{"compound": "Rb4Ge3B6O17", "space_group": "Cc", "method": "HSE06", "calculated bandgap energy [eV]": 5.93}
{"compound": "TaAu", "space_group": "Cmcm, no. 63", "method": "HSE12s", "calculated bandgap energy [eV]": 0.00}
{"compound": "Gd2YTaO7", "space_group": "Cmcm, no. 63", "method": "HSE06", "calculated bandgap energy [eV]": 5.05}
{"compound": "HfMoS3Te", "space_group": "P3m1", "system": "+0.8% biaxial strain in the (0001) plane", "method": "r2SCAN+rVV10", "calculated bandgap energy [eV]": 0.00}
{"compound": "Cu2Hg0.5Mn0.5SiS4", "space_group": "Pmn21", "system": "random alloy", "method": "HSE06", "calculated bandgap energy [eV]": 2.06}
{"compound": "Rb2NaNpCl6", "space_group": "P2_1/c, no. 14", "method": "HSE06", "calculated bandgap energy [eV]": 3.82}
{"compound": "Li3CaCoN3", "space_group": "R-3, no. 148", "method": "HSE06", "calculated bandgap energy [eV]": 0.00}
{"compound": "Ba3RuO6", "space_group": "C2/m, no. 12", "method": "GW (G0W0@HSE06)", "calculated bandgap energy [eV]": 1.46}